DFT results

* rhombohedral Cu2MoO4 (#148): r2SCAN+U+rVV10 unit cell volume (hexagonal axes, Z = 18) 1721 Å³
* monoclinic Mg2InC (#11): r²SCAN unit cell volume (64 atoms) 1291 Å³